{"formula": "tetragonal Pt2AuZn3", "sg": "P4/mmm", "case": "at 4.5 GPa", "xc": "DFT-PBEsol", "lowest optical phonon at the zone centre (negative if imaginary) [cm⁻¹]": 51.83}
{"formula": "orthorhombic NH4RbSO4", "sg": "Pnma", "xc": "DFT (r2SCAN)", "electrons per atom (filled shells, S 3p)": 1.2, "band centre from the valence band top (filled shells, S 3p) [eV]": -5.49, "electrons per atom (filled shells, O 2p)": 4.9, "band centre from the valence band top (filled shells, O 2p) [eV]": -2.31}
{"formula": "monoclinic K2ScHCl6", "sg": "C2/m", "xc": "r2SCAN+rVV10", "field gradient Vzz (K) [×10²¹ V/m²]": 0.87, "field gradient's asymmetry (K)": 0.39, "quadrupole coupling size (K) [MHz]": 1.26, "highest NQR line (K) [MHz]": 0.648, "field gradient Vzz (Sc) [×10²¹ V/m²]": 3.90, "field gradient's asymmetry (Sc)": 0.90}
{"formula": "rhombohedral rubidium hexafluoroniobate(V) (RbNbF6)", "sg": "R-3", "xc": "DFT (r2SCAN)", "mean phonon frequency (Rb) [cm-1]": 70, "mean phonon frequency (Nb) [cm-1]": 264, "mean phonon frequency (F) [cm-1]": 288}